Computed values

compound & symmetry & case & functional & result \\
\hline
high-temperature clinoenstatite (magnesium metasilicate) & - & - & DD-r2SCANH & excess of the least direct gap over the band gap by DD-r2SCANH 0.15 eV \\
ε-indium monoselenide & P-6m2 & temperature: 300 K & r2SCAN+rVV10 & median free path (heat carriers) 84 nm; median speed (heat carriers) 1.6 km/s; median lifetime (heat carriers) 44 ps \\